{"formula": "FrYMnTe3", "sg": "Cmcm", "xc": "r2SCAN+rVV10", "calculated band gap [eV]": 1.8}
{"formula": "Pd1 V4 Zn1", "sg": "P4/mmm", "case": "using the V4NiZn cell parameters", "xc": "r2SCAN", "calculated band gap [eV]": 0.0}
{"formula": "Be1 Mg1 S2", "sg": "I-42d", "xc": "r2SCAN", "calculated band gap [eV]": 3.7}
{"formula": "Cr1 Ge1 Mn1 V1", "sg": "F-43m", "xc": "r2SCAN", "calculated band gap [eV]": 0.0}